Computed values

Experimentally, OSn (P4/nmm) has a bulk modulus of 35 GPa.
Task: estimate the r2SCAN meta-GGA result for OSn [P2_12_12_1, No. 19].
Answer: bulk modulus B 25 GPa